Calculated properties

Calculations on zinc-site vanadium in defect chalcopyrite ZnAl2Te4 with HSE06 yield an ε(0/1+) − E_v of 0.58 eV, an E_c − ε(0/1+) of 1.86 eV, an ε(1-/0) − E_v of 2.20 eV and an E_c − ε(1-/0) of 0.24 eV.